DFT results

Formula & Symmetry & System & Method & Result \\
\hline
orthorhombic CuLuSrS$_3$ & Cmcm & H$_{i}$ center, at the chemical potential limit most favorable to the defect & r²SCAN with HSE06 band edges & formation energy (charge +1, Fermi level at VBM) 0.64 eV; formation energy (charge 0, Fermi level at VBM) 2.65 eV; formation energy (charge -1, Fermi level at VBM) 4.06 eV \\
tetragonal WSi$_2$(110) deposited on orthorhombic SiS$_2$(010) & - & - & r²SCAN+rVV10 & shortest film–substrate distance 2.43 Å; interface dipole -0.0592 eV \\
BaGe2O5 & Cmce & holes & r²SCAN with spin–orbit coupling & maximum PF/τ at 300 K 11 ×10¹⁰ W/(m K² s); maximum PF/τ at 600 K 17 ×10¹⁰ W/(m K² s); maximum PF/τ at 900 K 24 ×10¹⁰ W/(m K² s) \\
monoclinic C$_5$H$_6$ClN$_3$O & P2$_1$/c & - & HSE06 & calculated E$_{gap}$ 4.4 eV \\